crystal & symmetry & system & method & surface energy per unit area [J/m²] \\
\hline
Ni$_6$Ge$_2$Si & P$\bar{6}$2m & (10$\bar{1}$0) face, 16.7 Å film & GGA-PBEsol & 1.98 \\